{"compound": "Ta5Pd2", "space_group": "I4/mmm", "system": "+2.4% (001) biaxial strain, out-of-plane dimension fixed", "method": "PBEsol", "lowest zone-center optical phonon frequency (negative if imaginary) [cm-1]": 62.18}